Formula & Symmetry & Theory & Result \\
\hline
Si4CSnGe2 & Cm & r2SCAN & unit-cell volume (16 atoms) 312.6 Å³ \\
thortveitite-type Mn2As2O7 & - & r2SCAN+U & volume of the unit cell 279.8 Å³; number of formula units Z 2 \\